compound	space group	method	result
NdReGe	P4/nmm	DFT (PBEsol)	conventional cell volume 120.9 Å³; number of formula units Z 2
Fe1 Ga2 Te4	I-4, No. 82	r²SCAN+rVV10	conventional cell volume 421.4 Å³; number of atoms in the cell 14; volume per atom 30.10 Å³
B2 AuMg	Pm-3m	PET-OMat-S (machine-learned potential)	conventional cell volume 36.08 Å³; number of formula units Z 1; volume per atom 18.04 Å³
Ca1 La1 Mg1 O6 Ta1	P2_1, No. 4	r2SCAN meta-GGA	conventional cell volume (Z = 2) 246.2 Å³